Calculated properties

At the PBEsol+DMFT level, a (0 0 1) slab of SnNbZr in I4/mmm, No. 139 (15.4 Å thick film) shows an electronic heat capacity coefficient γ of 4.254 mJ/(mol K²).
According to r2SCAN meta-GGA, Y3Al4Si2 in P-62m has an energy above hull of 46 meV/atom, a cohesive energy of 4.60 eV/atom, a states at Fermi level of 0.39 per eV per atom, an unenhanced Sommerfeld coefficient of 8.28 mJ/(mol K²) and a density of 4.01 g/cm³.
According to r2SCAN+rVV10, amorphous Ta54Hf25Zr21 oxide (remark: a learned potential made the glass) has a vibrational entropy at 300 K of 2.42 k_B per atom and a zero-point energy of 70.3 meV/atom.
According to r2SCAN meta-GGA, Zr3InC in Cmcm has an energy above hull of 0.0 meV/atom, a cohesive energy of 6.10 eV/atom, a states at Fermi level of 0.61 per eV per atom, an unenhanced Sommerfeld coefficient of 7.25 mJ/(mol K²) and a density of 6.94 g/cm³.